Computed values

[r2SCAN meta-GGA] monoclinic iridium tin telluride IrSnTe4 in C2, #5: electronic DOS in a window of about ±0.4 eV centered on the Fermi energy = 0.400 states/eV per atom, ΔE vs. C2/m order = 7.314 meV/atom
[HSE06 hybrid DFT] tetragonal Ba4Ir4Ga2SiGe in I4mm, #107: electronic DOS in a window of about ±0.4 eV centered on the Fermi energy = 0.487 states/eV per atom
[HISS] monoclinic Al4NAs3 in C2, #5, neutral aluminum self-interstitial, 48-atom cell: electronic DOS in a window of about ±0.4 eV centered on the Fermi energy = 0.056 states/eV per atom
[r2SCAN meta-GGA] orthorhombic copper gallium manganese selenide Cu2GaMnSe4 in Aem2, #39 (remark: not the ground state): electronic DOS in a window of about ±0.4 eV centered on the Fermi energy = 0.373 states/eV per atom, spin polarization around the Fermi energy = 49.40 %, maximum site-projected spin moment = 4.083 μ_B
[r²SCAN+rVV10+SOC] cubic magnesium zirconium nitride MgZr3N in Pm-3m, #221, neutral magnesium antisite on the zirconium site, 35-atom cell: electronic DOS in a window of about ±0.4 eV centered on the Fermi energy = 0.518 states/eV per atom
[rMS-RPBEl] rhombohedral palladium telluride Pd20Te7 in R-3, #148: electronic DOS in a window of about ±0.4 eV centered on the Fermi energy = 0.436 states/eV per atom
[r²SCAN+rVV10] trigonal W5Se6Te4 in P-3m1, #164, on the lattice of Pt5Se6Te4: electronic DOS in a window of about ±0.4 eV centered on the Fermi energy = 0.880 states/eV per atom, Hill shear modulus = 30.02 GPa, modulus of elasticity (Hill average) = 78.53 GPa, elastic stiffness constant C11 = 91.14 GPa, elastic stiffness constant C12 = 35.84 GPa, elastic stiffness constant C13 = 73.47 GPa
[r²SCAN+SOC] Hf3ZrRh2 in P4mm, Nb substituting for Zr, 1 in 4: electronic DOS in a window of about ±0.4 eV centered on the Fermi energy = 0.678 states/eV per atom